Simulation summary

1. Sn₃Rh₂S₃ in #148: r2SCAN+rVV10 conventional cell volume (hexagonal axes) 1980 Å³, number of formula units Z 12, volume per atom 20.62 Å³